DFT results

* Ho$_2$S$_3$ (Pnma): r²SCAN electrons per atom (filled shells, Ho 5d) 1.8, electrons per atom (filled shells, S 3p) 4.7, band centre from the valence band top (filled shells, S 3p) -2.40 eV
* LiPbSeI (R3m): r2SCAN+rVV10 distance to the next valence band 0.99 eV
* MgLaNO (Pca2$_1$): mBJ calculated band gap 2.3 eV
* amorphous Si54Al26Y14B6 oxynitride with 45% N: r2SCAN+rVV10 (remark: a learned potential made the glass) density 3.232 g/cm³, Young's modulus 145 GPa, mean coordination of the cations 4.35, mean bond length 1.863 Å, formation energy -2.21 eV/atom
* RbPaS$_3$ (Pm$\bar{3}$m), substitutional tungsten on the protactinium site, at the chemical potential limit most favorable to the defect: r2SCAN+rVV10 with HSE06 band edges formation energy with Fermi level at valence band top (charge +1) 1.96 eV, formation energy with Fermi level at valence band top (charge 0) 2.73 eV, formation energy with Fermi level at valence band top (charge -1) 3.63 eV, formation energy with Fermi level at valence band top (charge -2) 4.75 eV
* Li2HfN2 (P-3m1): HSE06 net magnetic moment 0.0 μB per atom
* Tl on AlAs(110): r2SCAN with HSE06 band edges (remark: this method failed a lab check: a barrier's change between two contacts on one III–V crystal; this method failed a lab check: a barrier's change between two nitrides or other such compounds on Si or Ge) electron barrier 0.95 eV, hole barrier 1.05 eV
* Na$_5$WO$_4$N (Cmc2$_1$): r²SCAN (remark: signs depend on the cell's orientation) electrons' part of the Pockels coefficient (r33) -0.75 pm/V, electrons' part of the Pockels coefficient (r23) 0.61 pm/V, electrons' part of the Pockels coefficient (r42) 0.62 pm/V, electrons' part of the Pockels coefficient (r51) 0.14 pm/V, electrons' part of the Pockels coefficient (r13) 0.14 pm/V
* C5H7N3O3 (P21/c): r2SCAN+rVV10 hole mass (along b) 5.4 m_e, hole mass (at 6° from [101]) 6.9 m_e, hole mass (at 2° from [10−1]) 18 m_e
* BaGe4O9 (P321), electrons: r2SCAN+SOC highest power factor over relaxation time (300 K) 2.6 ×10¹⁰ W/(m K² s), highest power factor over relaxation time (600 K) 7.0 ×10¹⁰ W/(m K² s), highest power factor over relaxation time (900 K) 13 ×10¹⁰ W/(m K² s)
* Ti$_4$CSb$_2$P (P$\bar{3}$m1): r²SCAN electrons per atom (filled shells, Ti 3d) 3.0, band centre from the Fermi level (filled shells, Ti 3d) -2.31 eV, electrons per atom (filled shells, C 2p) 3.4, band centre from the Fermi level (filled shells, C 2p) -3.18 eV, electrons per atom (filled shells, Sb 5s) 1.6, band centre from the Fermi level (filled shells, Sb 5s) -9.86 eV
* CsZnTlF$_4$ (Fmm2): PBEsol hole mass (harmonic mean over directions) 1.640 m_e
* Cs$_3$CrF$_7$ (Pbam): r2SCAN+U formation energy -3.0 eV per atom
* KNbS$_2$ (P6$_3$/mmc): r²SCAN bulk over shear modulus 1.57, longitudinal sound speed 5.96 km/s, transverse sound speed 3.50 km/s, mean sound speed 3.88 km/s, Debye temperature 425 K, minimum lattice thermal conductivity 0.97 W/(m K)
* Hg3TeSe2 (Cc): r2SCAN+rVV10 elastic constant (C46) -6.3 GPa
* WPt$_2$Au (P4/mmm): r²SCAN states at the Fermi level 0.48 per eV per atom
* Cu$_2$HfCl$_6$ (C2/c): r2SCAN+rVV10 nearest neighbours (Cu–Cl) 2.13 Å, nearest neighbours (Hf–Cl) 2.31 Å
* Ir3In7 (Im-3m): HSE06 calculated widest gap near the Fermi level 0.316 eV, calculated gap between filled and empty levels 0.316 eV
* AgP$_3$Se$_6$ (C2), holes in the valence band: HSE06+SOC highest power factor over relaxation time (300 K) 3.7 ×10¹⁰ W/(m K² s), highest power factor over relaxation time (600 K) 12 ×10¹⁰ W/(m K² s), highest power factor over relaxation time (900 K) 21 ×10¹⁰ W/(m K² s)
* CuAu$_4$Zn$_7$ (P$\bar{1}$): r²SCAN field gradient Vzz (Cu) -4.14 ×10²¹ V/m², field gradient's asymmetry (Cu) 0.14, quadrupole coupling size (Cu) 22.0 MHz, highest NQR line (Cu) 11.0 MHz
* YCuOSe (P4/nmm), at 5 GPa: PBEsol (remark: without LO-TO splitting) highest zone-center phonon frequency 545 cm⁻¹
* CsRbAg2HfTe4 (P2): r2SCAN+rVV10 energy above hull 2 meV/atom, cohesive energy 3.62 eV/atom, density 5.88 g/cm³, formation energy with spin-orbit coupling -0.880 eV/atom
* YIrPtGe$_2$ (P4/nmm): r²SCAN (remark: metallic, and in good metals electrons carry most of the heat) bulk over shear modulus 3.10, longitudinal sound speed 4.47 km/s, transverse sound speed 2.12 km/s, mean sound speed 2.39 km/s, Debye temperature 271 K, minimum lattice thermal conductivity 0.71 W/(m K)
* Sr$_2$Au$_6$InAl (C2/m): r²SCAN volume 24 Å³ per atom